Calculated properties

ZnRh2Sc in P4/mmm / r2SCAN / real part of the dielectric function at 633 nm: -1.6 / imaginary dielectric function ε2(633 nm): 18
SnMgP2 in I-42d, (211) facet / r2SCAN / specific surface energy: 0.9 J m⁻²
Y2ZnS4 in Fd-3m / r2SCAN / n(Y 4d) per atom summed over filled states: 1.7 / n(Zn 3d) per atom summed over filled states: 10 / DOS-weighted average of E − E_VBM over occupied Zn 3d states: -6.03 eV / n(S 3p) per atom summed over filled states: 4.9 / DOS-weighted average of E − E_VBM over occupied S 3p states: -1.79 eV
RbLiNpS3 in Cmcm / r2SCAN+rVV10 / cell volume per atom: 25 Å³ per atom
CoCa2F6 in P21/c / r2SCAN+U / main component Vzz of the EFG tensor at Ca: 2.70 ×10²¹ V/m² / EFG asymmetry parameter η at the Ca site: 0.64 / Ca NQCC (absolute value): 2.66 MHz / maximum calcium nuclear quadrupole resonance (NQR) frequency: 0.546 MHz / main component Vzz of the EFG tensor at Co: 10.3 ×10²¹ V/m² / EFG asymmetry parameter η at the Co site: 0.67
film of cubic CaF2(110) on orthorhombic Ca3AsN(100) / r2SCAN+rVV10 / interface separation energy: 1.35 J m⁻² / minimum distance across the interface d_min: 2.20 angstrom / interface dipole (ID): 0.114 eV
Cs5HBr4 in I4/mmm / r2SCAN / r2SCAN gap without SOC: 3.31 eV
Zn2BaO3 in Cmc21, H interstitial defect / r2SCAN, against HSE06's band edges / donor ionization energy: 0.37 eV / acceptor ionization energy: 3.17 eV / ionisation energy of the defect's deepest level with respect to the closer band edge: 0.37 eV / formation energy of H_i⁺ at the VBM relative to H2 gas: -1.38 eV
Ca3Al3NbSi2O14 in P321, Mg on Al's site, in the growth that favours it most / r2SCAN with HSE06 band edges / formation energy in the +2 charge state with the Fermi level at the valence band maximum: 1.67 eV / formation energy in the +1 charge state with the Fermi level at the valence band maximum: 2.00 eV / formation energy in the 0 charge state with the Fermi level at the valence band maximum: 2.01 eV / formation energy in the -1 charge state with the Fermi level at the valence band maximum: 3.43 eV
hafnium ditelluride in P63mc / optPBE-vdW / cell volume per atom: 33 Å³ per atom
CrAsSe3 in Pnma, at a temperature of 300 K / r2SCAN+rVV10 / median group speed of heat-carrying modes in the direction of poorest heat conduction: 1.3 km s⁻¹ / median relaxation time τ of the heat carriers in the most thermally resistive direction: 32 ps
ZrV2Mo in Immm / r2SCAN / net magnetic moment μ: 0.0 μB/atom
Ge2Si in C2, (100) facet, 8.3 Å layer with hydrogen surface passivation / SG4 / valence band maximum below the vacuum level: 4.9 eV
GaCdSc in P-6m2 / PBEsol / lowest ω_opt(Γ) (< 0 if imaginary): 59.83 1/cm
ZnPtPd2 in P4/mmm / r2SCAN / bulk resistivity times mean free path along the axis where the product is largest: 13.7 ×10⁻¹⁶ Ω m²
Hg2IBr in I4mm / r2SCAN+rVV10 / calculated lowest direct bandgap: 2.56 eV / calculated electronic band gap Eg with SOC included: 1.75 eV
Y3O3S in R-3, at a temperature of 600 K / r2SCAN / cubic-to-harmonic force ratio in percent at classical thermal displacements: 20 / percent 4-phonon contribution to τ⁻¹ of heat-carrying phonons: 5 / off-diagonal contribution to lattice thermal conductivity in percent: 7
Sc2TeSe2 in Immm / r2SCAN+rVV10 / effective mass of holes in the a direction: 0.15 m_e / hole effective mass along the c axis: 0.46 m_e / mh* along b: 0.55 m_e
ordered MoTe1.5Se0.5 in P3m1, n-type carriers / HSE06 with spin–orbit coupling / Seebeck coefficient (1e+18 cm⁻³ doping, 900 K): -480 μV K⁻¹ / Seebeck coefficient (1e+19 cm⁻³ doping, 900 K): -503 μV K⁻¹ / Seebeck coefficient (1e+20 cm⁻³ doping, 900 K): -313 μV K⁻¹ / Seebeck coefficient (1e+21 cm⁻³ doping, 900 K): -134 μV K⁻¹
CuAu-ordered Ga0.5Al0.5N / r2SCAN / specific heat capacity at 300 K: 0.525 J g⁻¹ K⁻¹
Al4B6O15 in R3, O vacancy, site 9b at 0.07 0.68 0.26 / r2SCAN with HSE06 band edges (remark: further charges may be stable) / emission bandwidth at 300 K for electron capture by a center of charge +1: 1.06 eV
Na2S4O6·2H2O in C2 / r2SCAN (remark: signs depend on the cell's orientation) / second-harmonic generation coefficient d14: -0.28 pm/V / second-harmonic generation coefficient d22: 0.25 pm/V / second-harmonic generation coefficient d23: -0.25 pm/V / second-harmonic generation coefficient d16: -0.09 pm/V
AgSn2Sb in R3m / PET-OMAD-S (machine-learned potential) / lowest ω_opt(Γ) (< 0 if imaginary): 75.50 1/cm
Ga4LaCa3 in P4/mmm / r2SCAN / color coordinate L*: 82 / CIELAB red-green coordinate a*: 1 / b* value: -1 / chroma (C*ab): 2
Li2BaIrBr8 in P2/m / HSE06 / calculated band-gap energy: 0.8 eV
Zr3Ge in P42/n, (100) facet, terminated by Zr over Ge and Zr / r2SCAN / specific surface energy: 1.9 J m⁻²
Ru12Zr2P7 in P-6 / r2SCAN / real part of the dielectric function at 633 nm: 11 / imaginary dielectric function ε2(633 nm): 28
MnK2GeSe4 in I-42m / r2SCAN+rVV10 / mean atoms-in-molecules (AIM) charge on K: 0.80 e / mean atoms-in-molecules (AIM) charge on Mn: 1.12 e / mean atoms-in-molecules (AIM) charge on Ge: 1.02 e / mean atoms-in-molecules (AIM) charge on Se: -0.93 e
Bi4O7 in P-1, (110) surface, ending in Bi over O, from the bulk band edges / HSE06 / valence band maximum below the vacuum level: 5.3 eV
Zr2BS MAX phase / r2SCAN / bulk resistivity times mean free path along the axis where the product is largest: 93.7 ×10⁻¹⁶ Ω m²
HgZn2CdSSe3 in Cm, -0.75% biaxial strain in the (001) plane / PBEsol / lowest ω_opt(Γ) (< 0 if imaginary): 24.93 1/cm
La7NBr12 in R-3 / r2SCAN+rVV10 / formation energy: -2.0 eV atom⁻¹